Rb2CdSnCl6 in R-3 / r2SCAN+rVV10 / conventional cell volume (hexagonal axes): 890.7 Å³ / number of formula units Z: 3
CsNa2Sb in R-3m / PET-OMat-S (machine-learned potential) / unit cell volume (hexagonal axes): 485.8 Å³ / number of atoms in the cell: 12
Na2SrPb in P63/mmc / r²SCAN / unit cell volume (8 atoms): 285.3 Å³
cobalt diphosphide (CoP2) in P21/c / PBE+D3 / cell volume: 151.8 Å³ / number of formula units Z: 4 / volume per atom: 12.65 Å³
sodium trihydrogen selenite (NaH3Se2O6) in P21/c / HSE06+D3 / unit cell volume (Z = 2): 277.2 Å³
RuCo2NiSi8 in P2/m / PBEsol / volume of the conventional unit cell (Z = 1): 157.8 Å³
In2GaScTe6 in P-6m2 / MACE-MPA-0 (machine-learned potential) / cell volume V: 336.1 Å³ / number of atoms in the cell: 10 / volume per atom: 33.61 Å³
samarium orthovanadate (SmVO4) in I41/a / PET-OMat-S (machine-learned potential) / unit cell volume (Z = 4): 308.1 Å³ / volume per atom: 12.84 Å³
Nb4B2SnS in P-6m2 / PBEsol / cell volume (8 atoms): 119.5 Å³
scandium thiophosphate (ScPS4) in P-1 / r2SCAN+D3(BJ) / unit cell volume: 261.6 Å³ / number of formula units Z: 2
RhPt in P4/mmm / LDA / cell volume: 28.05 Å³ / number of formula units Z: 1
Li2CdGeSe2Te2 in Fmm2 / r²SCAN (remark: doubtful: two programs disagree under PBEsol) / unit-cell volume: 886.8 Å³ / number of atoms in the cell: 32
RbAgCdTe2 in I-4m2 / HSE06 / conventional cell volume (10 atoms): 331.1 Å³
NbVCN in P-6m2 / LAK / volume of the unit cell (8 atoms): 85.05 Å³
Ti8In8ON3 in R-3m / r²SCAN / cell volume (hexagonal axes, 60 atoms): 984.0 Å³
Zn5NiO6 in C2/m / r2SCAN+rVV10 / volume of the unit cell (24 atoms): 228.4 Å³ / volume per atom: 9.518 Å³